Calculated properties

Crystal	Symmetry	Case	Functional	Electron effective mass [mₑ]
HgAlTeBr	P3m1, trigonal	-	r²SCAN+rVV10	0.34
YWN3	Pm	-	r²SCAN	0.42
Hf2N2Se	P63/mmc, hexagonal	(0001) plane strained biaxially by +1.6%	GGA-PBEsol	0.44
MgHg4S5	I-4m2	-	BLYP+D3(BJ)	0.05
NaCuMgSe2	P2/c, monoclinic	-	r²SCAN	0.36
AlSiS3	P-31m, trigonal	-	r²SCAN+rVV10	0.44
AgSbCl4	C2/c	-	r²SCAN+rVV10	1.30
LaCuO2	P63/mmc, hexagonal	-	AM05	0.83
Zn2Al2SiGeO8F2	C2, monoclinic	-	GGA-PBEsol	0.37
Na2Cu(AsO4)(CO3)	P21/m	-	r²SCAN	17.00
half-Heusler ScPtSb	-	-	r²SCAN	1.10
MgCd2Zn3S6	P3m1, trigonal	-	r²SCAN	0.20
Na2RuO4	P21/c, monoclinic	-	r²SCAN	4.10
ZrH2Cl6	C2/c, monoclinic	-	r²SCAN+rVV10	6.20
C14H13F3O5	P-1, triclinic	-	r²SCAN+rVV10	4.90
RbTlBa2Br6	R3, rhombohedral	-	GGA-PBEsol	1.25